Simulation summary

- h-Fe3O4 (space group Cmcm): G0W0 from HSE06 G0W0/HSE06 lowest spin-allowed direct bandgap 1.51 eV, spin splitting of the conduction band edge (HSE06+G0W0) 0.00 eV, HSE06+G0W0 band gap 1.33 eV, energy separation between spin-up and spin-down valence band maxima from one-shot GW on HSE06 0.00 eV